Calculated properties

formula & symmetry & case & functional & remark & result \\
\hline
intermetallic TiMnSn$_{4}$ & P6$_{2}$22, hexagonal & double counting: fixed, bands: r2scan, kelvin: 600 & r2SCAN+DMFT at 600 K with a fixed double counting & - & magnetic ions' share of the states at the poorer edge of the gap by DMFT, taken as 0 if there is no gap or a wide band sets it 0.00 % \\
LiVP$_{2}$Se$_{6}$ & C2, monoclinic & - & r2SCAN+rVV10 & - & energy above hull 0.0 meV/atom; cohesive energy 3.58 eV/atom; density 4.33 g/cm³ \\
Pb2Sn4ZnCdTe8 & Fmmm & - & PET-MAD-S 1.6 (machine-learned potential) & - & lowest optical phonon at the zone centre (negative if imaginary) -71.70 cm⁻¹ \\
Be4Te3Se & P-4m2 & Te on Se's site, in the growth that favours it most & r2SCAN with HSE06 band edges & Its formation energy is below zero at every Fermi level, so either the crystal takes up this defect in bulk, or a competing phase that would limit it isn't listed & formation energy with Fermi level at valence band top (charge 0) -0.16 eV \\